{"compound": "RbSbB₂O₆", "space_group": "No. 31", "method": "HSE06+D3", "volume of the conventional unit cell [Å³]": 260.8, "number of atoms in the cell": 20}
{"compound": "rock-salt ZnO", "space_group": "Fm-3m", "method": "PW91", "unit cell volume [Å³]": 80.86, "number of formula units Z": 4}
{"compound": "TlInTe2", "space_group": "I-42d", "method": "r2SCAN meta-GGA", "volume of the conventional unit cell [Å³]": 618.6, "number of atoms in the cell": 16}
{"compound": "Pb3ZnSnS5", "space_group": "I4mm", "method": "DFT (PBEsol)", "cell volume V (20 atoms) [Å³]": 480.0}
{"compound": "Ga₆AlAs₆Sb", "space_group": "No. 160", "method": "PET-OMat-S+D3(BJ) (machine-learned potential)", "volume of the unit cell (hexagonal axes, 42 atoms) [Å³]": 996.7, "volume per atom [Å³]": 23.73}
{"compound": "NiVSb₂", "space_group": "No. 194", "method": "MACE-MPA-0 (machine-learned potential)", "volume of the unit cell [Å³]": 153.2, "number of atoms in the cell": 8, "volume per atom [Å³]": 19.15}
{"compound": "Pb₅Si₃", "space_group": "No. 160", "method": "PET-OMat-S (machine-learned potential)", "cell volume (hexagonal axes) [Å³]": 811.5, "number of atoms in the cell": 24}
{"compound": "Ca3WO6", "space_group": "P21/c", "method": "HSE06 hybrid DFT", "unit cell volume (20 atoms) [Å³]": 258.7, "volume per atom [Å³]": 12.94}